First-principles data

MoSi2-type Au2Al [I4/mmm], +2% biaxial strain in the (110) plane
functional: r2SCAN meta-GGA
wavenumber of the lowest-lying optical phonon at the Brillouin zone centre (negative if imaginary): 64.93 cm^-1

CaMg2Al2 [I4/mmm, #139]
functional: PET-OMat-S (machine-learned potential)
wavenumber of the lowest-lying optical phonon at the Brillouin zone centre (negative if imaginary): 122.7 cm^-1

Rh2InSn3 [Fmm2, #42]
functional: GGA-PBEsol
wavenumber of the lowest-lying optical phonon at the Brillouin zone centre (negative if imaginary): 83.30 cm^-1

cubic inverse perovskite Sr3GeO
functional: GGA-PBEsol
wavenumber of the lowest-lying optical phonon at the Brillouin zone centre (negative if imaginary): 70.25 cm^-1

MgAg2SnSe4 [P-42m, #111], in the unit cell of MgAg2SnS4
functional: GGA-PBEsol
wavenumber of the lowest-lying optical phonon at the Brillouin zone centre (negative if imaginary): -52.26 cm^-1

rhombohedral perovskite potassium metaniobate
functional: GGA-PBEsol
wavenumber of the lowest-lying optical phonon at the Brillouin zone centre (negative if imaginary): 179.4 cm^-1

Ga2AlBN4 [P-42m]
functional: PET-OMAD-S (machine-learned potential)
wavenumber of the lowest-lying optical phonon at the Brillouin zone centre (negative if imaginary): 191.5 cm^-1
isotropic average of the lattice thermal conductivity tensor at 300 K: 79.16 W m-1 K-1
lattice contribution to the thermal conductivity normal to the c axis at 300 K: 85.53 W m-1 K-1
lattice thermal conductivity parallel to c (300 K): 66.41 W m-1 K-1
mean κ_lat of the monoisotopic crystal at T = 300 K: 86.17 W m-1 K-1

Al3NPAs [Imm2, #44], P = 5 GPa
functional: GGA-PBEsol
wavenumber of the lowest-lying optical phonon at the Brillouin zone centre (negative if imaginary): 86.50 cm^-1
isotropic average of the lattice thermal conductivity tensor at 300 K: 19.53 W m-1 K-1
mean κ_lat of the monoisotopic crystal at T = 300 K: 19.54 W m-1 K-1